Calculated properties

crystal  symmetry  case  method  remark  result
Y2CoNi3P4  P-4m2  -  r²SCAN  metallic, and in good metals electrons carry most of the heat  K/G 1.97; v_l 6.37 km s⁻¹; transverse sound velocity 3.51 km s⁻¹; Debye sound velocity v_D 3.91 km s⁻¹; θ_D 481 K; glass limit of κ_lat 1.3 W/mK
Ta2NiAl3  #194  under an applied pressure of 10 GPa  r²SCAN  -  volume 13.9 Å3/atom